Formula, Symmetry, Functional, Cell volume (Z = 1) [Å³], Volume per atom [Å³]
KNbH3, Pm-3m, PET-OMAD-S (machine-learned potential), 61.07, 12.21